First-principles data

r2SCAN meta-GGA predicts that Cs2Ti5O10 (Cmcm) has an atomic volume of 16 Å³/atom.
AM05 gives NbMn2Ga (No. 225) an atomic volume of 13 Å³/atom.